DFT results

formula  symmetry  theory  result
HfZnGa  Imma  r²SCAN  Bader volume averaged over Hf sites 16.6 Å^3; Bader volume averaged over Zn sites 15.1 Å^3; Bader volume averaged over Ga sites 17.1 Å^3
Pr5Si3  I4/mcm  r²SCAN  Bader volume averaged over Pr sites 25.2 Å^3; Bader volume averaged over Si sites 30.9 Å^3
tetragonal C₈H₁₆Cu₄I₄S₄  P4/n, tetragonal  r2SCAN+rVV10  Bader volume averaged over Cu sites 13.7 Å^3; Bader volume averaged over C sites 8.7 Å^3; Bader volume averaged over H sites 6.1 Å^3; Bader volume averaged over S sites 21.9 Å^3; Bader volume averaged over I sites 45.6 Å^3
triclinic Ba₂Pt₇O₁₈  P-1, triclinic  r²SCAN  Bader volume averaged over Ba sites 21.6 Å^3; Bader volume averaged over Pt sites 12.2 Å^3; Bader volume averaged over O sites 11.1 Å^3
monoclinic Ba₄RhNBr₂  P2/m, monoclinic  r2SCAN+rVV10  Bader volume averaged over Ba sites 28.3 Å^3; Bader volume averaged over Rh sites 34.7 Å^3; Bader volume averaged over N sites 22.8 Å^3; Bader volume averaged over Br sites 40.1 Å^3
tetragonal Ca₂NiPd₃Sn₄  P-4m2, tetragonal  r²SCAN  Bader volume averaged over Ca sites 15.1 Å^3; Bader volume averaged over Ni sites 17.9 Å^3; Bader volume averaged over Pd sites 24.4 Å^3; Bader volume averaged over Sn sites 24.1 Å^3
orthorhombic Tl₂S₃  Cmc2₁, orthorhombic  r2SCAN+rVV10  Bader volume averaged over Tl sites 29.6 Å^3; Bader volume averaged over S sites 23.6 Å^3
Ba6AgAu2P  R3  r²SCAN  Bader volume averaged over Ba sites 39.7 Å^3; Bader volume averaged over Ag sites 54.8 Å^3; Bader volume averaged over Au sites 54.2 Å^3; Bader volume averaged over P sites 45.5 Å^3
rhombohedral Ba₂BiCl  R-3m, rhombohedral  r2SCAN+rVV10  Bader volume averaged over Ba sites 31.2 Å^3; Bader volume averaged over Bi sites 59.8 Å^3; Bader volume averaged over Cl sites 35.9 Å^3
hexagonal WCoP₂  P6₃/mmc, hexagonal  r²SCAN  Bader volume averaged over W sites 14.0 Å^3; Bader volume averaged over Co sites 9.5 Å^3; Bader volume averaged over P sites 14.4 Å^3
Li3Ba6I14  P3  r2SCAN+rVV10  Bader volume averaged over Li sites 4.1 Å^3; Bader volume averaged over Ba sites 29.7 Å^3; Bader volume averaged over I sites 51.2 Å^3
tetragonal Ba₄MnAs₄  P4₂/nmc, tetragonal  r2SCAN+rVV10  Bader volume averaged over Ba sites 30.1 Å^3; Bader volume averaged over Mn sites 13.4 Å^3; Bader volume averaged over As sites 41.6 Å^3
hexagonal MnRuGe  P-62m, hexagonal  r²SCAN  Bader volume averaged over Mn sites 11.0 Å^3; Bader volume averaged over Ru sites 17.3 Å^3; Bader volume averaged over Ge sites 14.8 Å^3
tetragonal Ag₂AuSiS₄  I-42m, tetragonal  r²SCAN  Bader volume averaged over Ag sites 21.2 Å^3; Bader volume averaged over Au sites 24.5 Å^3; Bader volume averaged over Si sites 5.9 Å^3; Bader volume averaged over S sites 24.9 Å^3
triclinic K₂BiHCl₆  P1, triclinic  r2SCAN+rVV10  Bader volume averaged over K sites 21.4 Å^3; Bader volume averaged over Bi sites 21.3 Å^3; Bader volume averaged over H sites 2.6 Å^3; Bader volume averaged over Cl sites 34.3 Å^3
monoclinic Tl₃Ag₂PaSe₆  C2/m, monoclinic  r2SCAN+rVV10  Bader volume averaged over Tl sites 28.7 Å^3; Bader volume averaged over Ag sites 18.9 Å^3; Bader volume averaged over Pa sites 20.2 Å^3; Bader volume averaged over Se sites 29.0 Å^3
monoclinic Fe₃Ni₂Pt₄  C2/m, monoclinic  r²SCAN  Bader volume averaged over Fe sites 10.0 Å^3; Bader volume averaged over Ni sites 10.7 Å^3; Bader volume averaged over Pt sites 17.3 Å^3
La2CoCuC  P4/mmm  r²SCAN  Bader volume averaged over La sites 22.8 Å^3; Bader volume averaged over Co sites 18.0 Å^3; Bader volume averaged over Cu sites 25.5 Å^3; Bader volume averaged over C sites 13.3 Å^3
monoclinic C₁₄H₁₄CoO₇  C2/c, monoclinic  r2SCAN+rVV10  Bader volume averaged over Co sites 9.2 Å^3; Bader volume averaged over H sites 4.2 Å^3; Bader volume averaged over C sites 9.9 Å^3; Bader volume averaged over O sites 16.3 Å^3
Ni2RhGe  P4/mmm  r²SCAN  Bader volume averaged over Ni sites 10.7 Å^3; Bader volume averaged over Rh sites 14.8 Å^3; Bader volume averaged over Ge sites 12.3 Å^3
orthorhombic Ca₂IrPtAl₄  Amm2, orthorhombic  r²SCAN  Bader volume averaged over Ca sites 14.2 Å^3; Bader volume averaged over Ir sites 40.5 Å^3; Bader volume averaged over Pt sites 38.7 Å^3; Bader volume averaged over Al sites 13.2 Å^3
cubic YRuAl₃  Pm-3m, cubic  r²SCAN  Bader volume averaged over Y sites 15.0 Å^3; Bader volume averaged over Ru sites 32.5 Å^3; Bader volume averaged over Al sites 13.4 Å^3
AuAsTe2  P2  r2SCAN+rVV10  Bader volume averaged over Au sites 31.8 Å^3; Bader volume averaged over As sites 21.3 Å^3; Bader volume averaged over Te sites 33.7 Å^3
monoclinic ZnMoO₄  P2/c, monoclinic  r²SCAN  Bader volume averaged over Zn sites 8.7 Å^3; Bader volume averaged over Mo sites 8.7 Å^3; Bader volume averaged over O sites 12.0 Å^3